DFT results

## MoNbTi6C4 (No. 160), neutral missing Ti atom (V_{Ti}) (site 1 of 2), 24-atom cell, from the pure elements
MACE-MPA-0 (machine-learned potential) results
energy of formation: 3.93 eV

## TiTa2Si3C6 (No. 156), neutral Ti-on-Ta antisite defect (Ti_{Ta}) (site 1 of 2), 36-atom cell, from the pure elements
hybrid DFT (HSE06) results
remark: doubtful: it includes the strain energy of another functional's geometry
energy of formation: -0.68 eV

## Ga3Rh4Sc (No. 47), neutral missing Rh atom (V_{Rh}) (next to 4 Ga and 4 Sc), 32-atom cell, from the pure elements
hybrid DFT (HSE06) results
remark: doubtful: it includes the strain energy of another functional's geometry
energy of formation: 2.15 eV

## Rb2GeClBr3 (No. 71), neutral missing Br atom (V_{Br}) (6-fold site), 35-atom cell, from the pure elements
DFT (r2SCAN) results
remark: doubtful: it includes the strain energy of another functional's geometry
energy of formation: 2.88 eV

## face-centered cubic Ir, neutral monovacancy (V_{Ir}), Ir-rich
DFT (r2SCAN) results
energy of formation: 1.65 eV
lab value: Ir (Fm-3m): vacancy formation energy 1.97 eV

## Ga8P5As3 (No. 160), neutral As-on-Ga antisite defect (As_{Ga}) (site 2 of 8), 48-atom cell, from the pure elements
DFT (r2SCAN) results
energy of formation: 2.69 eV

## Al2Cu3Ti5 (No. 156), neutral missing Cu atom (V_{Cu}) (site 3 of 3), 40-atom cell, from the pure elements
DFT (PBEsol) results
energy of formation: 1.36 eV

## In7PAs4Sb2 (P1), neutral P-on-As antisite (site 3 of 4), 28-atom cell, from the pure elements
DFT (PBEsol) results
energy of formation: 0.04 eV

## NbTi5C2N4 (No. 156), neutral missing C atom (V_{C}) (site 1 of 2), 48-atom cell, from the pure elements
DFT (r2SCAN) results
remark: doubtful: the cells may differ in a second way, such as a distortion that only some of them made, so their differences needn't come from the stated change
energy of formation: 1.32 eV

## Cu2Au (No. 194), neutral missing Cu atom (V_{Cu}) (12-fold site), 36-atom cell, Cu-rich
hybrid DFT (HSE06) results
remark: doubtful: it includes the strain energy of another functional's geometry
energy of formation: 0.28 eV

## CuGd3O6 (No. 2), neutral missing Cu atom (V_{Cu}), Cu-rich
DFT (r2SCAN) results
energy of formation: 4.45 eV

## PbO (I4/m), neutral Pb interstitial, 24-atom cell, Pb-rich
PET-OMAD-S (machine-learned potential) results
remark: doubtful: it includes the strain energy of another functional's geometry
energy of formation: 1.33 eV

## SnEuP (No. 129), neutral missing Eu atom (V_{Eu}), Eu-rich
r²SCAN+rVV10 results
energy of formation: 4.51 eV

## Hf5N4 (No. 166), neutral missing N atom (V_{N}), N-rich
DFT (r2SCAN) results
energy of formation: 3.42 eV

## NaCaMnV2(PO4)3 (C2/c), neutral Mn vacancy, Mn-rich
r²SCAN+U results
energy of formation: 0.99 eV

## Y8CGe3Te4 (No. 166), neutral Y self-interstitial (Y_{i}), 32-atom cell, from the pure elements
SOGGA results
remark: doubtful: it includes the strain energy of another functional's geometry
energy of formation: 1.34 eV

## Li3NbO4 (I-43m), neutral O vacancy, O-rich
DFT (r2SCAN) results
energy of formation: 6.00 eV

## BaHf4S8 (R-3m), neutral Hf vacancy (site 1 of 2), 26-atom cell, from the pure elements
DFT (r2SCAN) results
energy of formation: 5.05 eV

## Mo2NbTaP4 (No. 156), neutral Nb self-interstitial (Nb_{i}), 48-atom cell, from the pure elements
hybrid DFT (HSE06) results
remark: doubtful: it includes the strain energy of another functional's geometry
energy of formation: 5.96 eV

## A-site-ordered perovskite Ru4Cu3LaO12, neutral missing Cu atom (V_{Cu}), Cu-rich
DFT (r2SCAN) results
energy of formation: 1.03 eV

## Zn4Cu3Ru (No. 123), neutral missing Ru atom (V_{Ru}), 32-atom cell, from the pure elements
hybrid DFT (HSE06) results
remark: doubtful: it includes the strain energy of another functional's geometry
energy of formation: 0.43 eV

## Ta2B (No. 140), neutral missing B atom (V_{B}), B-rich
DFT (r2SCAN) results
remark: Another defect let the crystal relax to a form that is 9 meV per atom lower, so the crystal may be unstable, though in a metal so small a gain may come from the sampling of k-points
energy of formation: 3.56 eV

## NbTa2Hf3N6 (No. 156), neutral missing Hf atom (V_{Hf}) (site 2 of 3), 48-atom cell, from the pure elements
DFT (r2SCAN) results
remark: doubtful
energy of formation: 2.30 eV

## Ir2Co2PtAl5 (C2/m), neutral Al vacancy (next to 6 Al, 3 Co, 3 Ir and 2 Pt), 30-atom cell, from the pure elements
rMS-RPBEl results
remark: doubtful: it includes the strain energy of another functional's geometry
energy of formation: 2.78 eV

## In2Ga3Al2N7 (Cm), neutral N vacancy (next to 3 Ga and 1 In), 42-atom cell, from the pure elements
DFT (r2SCAN) results
energy of formation: 3.34 eV

## VTi2Hf2N5 (No. 166), neutral missing vanadium atom (Va_{V}), 40-atom cell, from the pure elements
r²SCAN+SOC results
remark: doubtful: it includes the strain energy of another functional's geometry
energy of formation: 1.59 eV

## CuPd6V (No. 123), neutral missing Pd atom (Va_{Pd}), site 1c at 0.5 0.5 0, Pd-rich
DFT (r2SCAN) results
energy of formation: 1.42 eV

## Hg5CdSeTe5 (No. 1), neutral missing Te atom (V_{Te}) (site 5 of 5), 24-atom cell, from the pure elements
PBEsol+D3(BJ) results
remark: doubtful: it includes the strain energy of another functional's geometry
energy of formation: 1.66 eV

## NiHfSi (No. 62), neutral missing Si atom (V_{Si}), Si-rich
DFT (r2SCAN) results
energy of formation: 3.66 eV

## In9HfLa2 (No. 123), neutral missing Hf atom (V_{Hf}), Hf-rich
DFT (r2SCAN) results
energy of formation: 0.53 eV

## GaIn3P3Sb (No. 38), neutral P-on-Ga antisite defect (P_{Ga}), 32-atom cell, from the pure elements
DFT (r2SCAN) results
energy of formation: 2.42 eV

## In2AlN2As (P3m1), neutral H interstitial, 24-atom cell, from the pure elements
DFT-LDA results
remark: doubtful: it includes the strain energy of another functional's geometry
energy of formation: 0.32 eV